- Ba<sub>2</sub>Ni<sub>3</sub>F<sub>10</sub> (C2/m, #12): DFT (r2SCAN) net magnetic moment 0.00 μB/formula unit
- SrYCuCoO<sub>5</sub> (P4mm, #99): DFT (r2SCAN) total magnetic moment 0.00 μB per formula unit
- Fe<sub>3</sub>Al<sub>2</sub>Ge (P-3m1, #164): DFT (r2SCAN) (remark: doubtful; other calculations of this phase find no net moment) magnetic moment per formula unit 1.1 μB
- niobium tetratelluride (NbTe<sub>4</sub>) (P4/ncc, #130): r2SCAN+rVV10 magnetic moment 0.00 μB/formula unit
- Cu<sub>2</sub>InTe<sub>3</sub> (Cc, #9): r2SCAN+rVV10 net magnetic moment 0.00 μB per formula unit
- FeV<sub>3</sub>N<sub>4</sub> (Cm, #8): DFT (r2SCAN) magnetic moment 0.00 μB per formula unit
- bismuth copper oxytelluride (BiCuOTe) (P4/nmm, #129): DFT-PBEsol total magnetization per formula unit 0.00 μB
- ScTiN<sub>2</sub> (I4<sub>1</sub>/amd, #141): DFT-PBE total magnetization per formula unit 0.00 μB